First-principles data

AsBaISr (space group R3m, #160), (11-20) in-plane biaxial strain of +0.8%
functional: LDA
energy relative to the unstrained cell: 0.806 meV/atom
mean in-plane stress, positive in tension: 0.461 GPa

B6Nb2Ta2Ti (space group Cmmm, #65)
functional: r2SCAN
nearest neighbours (B–B): 1.74 Å
nearest neighbours (Ta–B): 2.36 Å
nearest neighbours (Nb–B): 2.39 Å
nearest neighbours (Ti–B): 2.43 Å